Calculated properties

[r2SCAN] LaMg9Al2 in I41/amd: formation energy from the elements = -0.07 eV per atom
[PBEsol+DMFT at 600 K with a fixed double counting] MnCo3Ga4 in P4/mmm: proportion of states on the magnetic ions at the poorer edge of the DMFT band gap, defined as 0 if the gap is absent or set by a broad band = 0.00 %
[r2SCAN+rVV10] C8H16Cl2N4O2 in P21: distance to the convex hull = 264 meV atom⁻¹, E_coh = 4.23 eV per atom, mass per unit volume = 1.57 g/cm^3
[r2SCAN] Pb3AlF9·H2O in P-1: average vibrational frequency of the lead atoms = 75 cm^-1, average vibrational frequency of the aluminum atoms = 451 cm^-1, average vibrational frequency of the oxygen atoms = 393 cm^-1, average vibrational frequency of the hydrogen atoms = 1698 cm^-1, average vibrational frequency of the fluorine atoms = 259 cm^-1
[r2SCAN] Ru4RhPt in C2/m: DOS at E_F with SOC = 0.94 per eV per atom, cohesive energy per atom with spin-orbit coupling (SOC) = 5.77 eV per atom
[r2SCAN] La2Zn15In2 in R-3m: hyperbolic window width = 0.00 eV, average interband contribution to Im(ε) in the 800–2500 nm range = 49
[MGGAC] Hf2TiTaO8 in C2/m: net spin moment = 0.08 μ_B/atom
[r2SCAN+rVV10] CsRbTl2Te2 in P-3m1: distance to the convex hull = 25 meV atom⁻¹, E_coh = 2.69 eV per atom, mass per unit volume = 6.29 g/cm^3, E_form (SOC) = -0.773 eV per atom
[r2SCAN+rVV10] CsH3PO3F in P21/c: number of electrons in occupied 2p states per O atom = 5.0, normalized first moment of the occupied O 2p projected density of states about the VBM = -2.21 eV, number of electrons in occupied 2p states per F atom = 5.7, normalized first moment of the occupied F 2p projected density of states about the VBM = -2.58 eV
[r2SCAN] CoRuSi2 in P21 (remark: the magnetic order is undecided): maximum local magnetic moment = 1.05 μB, μ_0M = 0.00 T, magnetic energy difference ΔE = E_other − E_FM (lowest-energy other order) = -0.7 meV per magnetic atom
[r2SCAN with HSE06 band edges] Sr2Sb2O2Se3 in C2/m, Nd substituting for Sr, in the growth that favours it most (remark: By its imaginary polar vibration the perfect crystal would distort at 0 K, and these numbers are for the undistorted form): E_form at the VBM (q = +1) = 0.17 eV, E_form at the VBM (q = -1) = 1.89 eV
[r2SCAN] PbY2TiTa2O12 in P21: V/N = 12.3 Å^3/atom
[r2SCAN] La2Au4InGa3 in P-4m2: bandgap calculated with spin–orbit coupling (SOC) = 0.00 eV
[HSE06] CaFe2(PO4)2 in C2/c: calculated bandgap energy = 3.83 eV
[HISS] In2Al2BAs5 in R3m (remark: doubtful: the gap is so narrow that the bands may be inverted): average electron effective mass = 0.08 m_e
[HSE06] non-crystalline N57.14Si42.86, Au substituting for Si, mean over sites (remark: this method failed its lab check in oxides; a learned potential made the glass): defect U_eff, charge state -2 = 0.34 eV
[HSE06+D3] silicon dichloride (SiCl2) in Pnma: calculated bandgap energy = 2.93 eV
[r2SCAN] NbV5 in P-3m1, (10-10) surface plane, 11.1 Å film: γ_surf = 2.78 J m-2
[HSE06 + spin-orbit coupling] Ag2AlBSe4 in I-4, p-type transport: Seebeck coefficient S at T = 600 K and doping concentration 1e+18 cm⁻³ = 733 μV/K, Seebeck coefficient S at T = 600 K and doping concentration 1e+19 cm⁻³ = 535 μV/K, Seebeck coefficient S at T = 600 K and doping concentration 1e+20 cm⁻³ = 339 μV/K, Seebeck coefficient S at T = 600 K and doping concentration 1e+21 cm⁻³ = 157 μV/K
[r2SCAN+rVV10] Pu3TeBr7 in P3m1: electron DOS effective mass = 13 m_e, effective conduction band density of states (300 K) = 1.1e+21 per cm³, ΔE to next CB (same spin) = 0.00 eV, opposite-spin CB edge relative to the overall CB minimum = 1.67 eV, hole DOS effective mass = 11 m_e, effective valence band density of states (300 K) = 9.3e+20 per cm³
[r2SCAN] Ti3Bi in P21/m: plasma energy = 1.84 eV, rms band velocity at the Fermi level = 1.52 ×10⁵ m/s, resistivity–mean free path product (ρλ) = 23.5 ×10⁻¹⁶ Ω m², plasma frequency along the direction where it is lowest = 1.51 eV, max. plasma freq. = 2.07 eV, ρλ along the most favorable axis = 18.5 ×10⁻¹⁶ Ω m²
[r2SCAN+SOC] Fr2CuF5 in P4/mmm: maximum local spin moment = 1.072 μB, largest absolute orbital contribution to an atom's magnetic moment = 0.060 μB
[r2SCAN+rVV10] CdGa2Po4 in I-4: electron DOS effective mass = 0.053 m_e, effective conduction band density of states (300 K) = 3.1e+17 per cm³, splitting between the lowest and second-lowest conduction bands = 1.00 eV, m_h* = 0.40 m_e, hole DOS effective mass = 0.85 m_e, effective valence band density of states (300 K) = 2e+19 per cm³
[phonons at Γ and the response to a field (r2SCAN)] CuGaSnTe4 in I-4, temperature: 600, bands: hse06, carriers: electrons, doping: 19: static dielectric constant used in AMSET = 14.3, effective energy of the polar optical phonons = 20 meV
[r2SCAN] NbVO5 in P42/m: V/N = 12.4 Å^3/atom
[r2SCAN+rVV10 with HSE06 band edges] V2O3(SeO3)2 in P21/c, native O interstitial, in the growth that favours it most: E_form at the VBM (q = +4) = -0.31 eV, E_form at the VBM (q = +3) = -0.29 eV, E_form at the VBM (q = +1) = 1.25 eV, E_form at the VBM (q = 0) = 1.88 eV
[r2SCAN+U] KLiPuCl5 in C2/c: Li quadrupolar coupling magnitude = 0.027 MHz, highest ν_NQR(Li) = 0.014 MHz
[r2SCAN] Y4N2S3 in C2/m: principal EFG component V_zz at the N site = -1.99 ×10²¹ V/m², N-site field-gradient asymmetry parameter = 0.05, N quadrupolar coupling magnitude = 0.984 MHz, highest ν_NQR(N) = 0.750 MHz
[r2SCAN] KTiHF6 in P1: principal EFG component V_zz at the K site = 0.93 ×10²¹ V/m², K-site field-gradient asymmetry parameter = 0.68, K quadrupolar coupling magnitude = 1.36 MHz, highest ν_NQR(K) = 0.731 MHz, principal EFG component V_zz at the Ti site = -5.21 ×10²¹ V/m², Ti-site field-gradient asymmetry parameter = 0.74
[r2SCAN] Ca2Pt8P in Amm2: bare intraband plasma frequency ħω_p = 3.75 eV, minimum unscreened plasma energy over polarizations = 2.68 eV, localised surface plasmon Q factor (−ε_1/ε_2) for 633 nm light = 0.33, solar absorptance at zero transmittance = 36 %, luminous transmittance T_lum for a 10 nm thin film = 22 %, hyperbolic window width = 0.00 eV
[r2SCAN] K3Tl3SnO8 in R-3m, at 300 K: frequency below which phonons contribute 50% of κ_L = 45 cm^-1, frequency below which phonons contribute 90% of κ_L = 126 cm^-1
[PET-MAD-S 1.6 (machine-learned potential)] Ag2Sc2S3Se in C2: bulk modulus K = 54 GPa